First-principles data

SnSi4Se2S4 [I-4m2] by r2SCAN -> conventional cell volume (Z = 2) 635.1 Å³
hexagonal RbPbP [P63mc] by HSE06 -> conventional cell volume (6 atoms) 201.1 Å³, volume per atom 33.52 Å³
tetragonal RbClF [I4/mmm] by TM -> conventional cell volume (12 atoms) 287.5 Å³
Cs2RbPb3I9 [P-3m1] by PET-OMAD-S (machine-learned potential) -> conventional cell volume 732.7 Å³, number of atoms in the cell 15
Nb2Ir6Al3Si [I4mm] by MACE-MPA-0 (machine-learned potential) -> conventional cell volume (Z = 2) 343.4 Å³
triclinic Mg7Cd8Zn16SnTe32 [P1] by HSEsol -> conventional cell volume (64 atoms) 1979 Å³
cubic CsGaBr3 [Fm-3m] by HSE06+D3 -> conventional cell volume 1295 Å³, number of atoms in the cell 40
orthorhombic K2TlPO4 [Imm2] by WC -> conventional cell volume (16 atoms) 274.7 Å³